PBEsol predicts that the (100) surface of HfSnSe2Te2 (C2/m) (12.5 Å film) has a ⟨d_NN⟩ of 2.770 Å, a vertical distance between the film's topmost and bottommost nuclei of 10.01 Å and a minimum interatomic distance of 2.648 Å.

PET-MAD-S 1.6 (machine-learned potential) predicts that V₂Rh₂ZnIn (P4mm, tetragonal) has a cell volume per atom of 15.0 Å³/atom.

r2SCAN+rVV10 predicts that ThTe2Cl2 (C2/m) has an unscreened free-electron (Drude) plasma energy of 3.16 eV, a minimum unscreened plasma energy over polarizations of 0.08 eV, a lowest plasmon energy of 0.86 eV, an interband transition threshold of 0.88 eV, an extent of the optically clear region above the plasmon energy of 0.01 eV and an opaque-surface solar absorptance α_sol of 65 %.

r2SCAN+rVV10 gives BaGd₂S₄ (Pnma, orthorhombic) a band center ε_3p − E_VBM of occupied S states of -1.63 eV.

r2SCAN predicts that ScPd2Au6 (C2/m) has a reflectivity for light of wavelength 450 nm of 54 %, a reflectivity for light of wavelength 550 nm of 52 %, a reflectivity for light of wavelength 633 nm of 56 % and a reflectivity for light of wavelength 650 nm of 56 %.

rev-vdW-DF2 gives TiZr₃S₄Se₄ (P3m1, trigonal) a cell volume per atom of 22.9 Å³/atom.

r2SCAN predicts that Ag₄ZnF₆ (P4/mnc, tetragonal) has an energy above the ground-state hull of 54 meV per atom, a crystal binding energy relative to isolated atoms of 3.16 eV/atom and a ρ of 6.66 g/cm^3.

r2SCAN+rVV10 gives Zn₂InPN₄ (Pc, monoclinic) an enthalpy of formation of -0.50 eV/atom.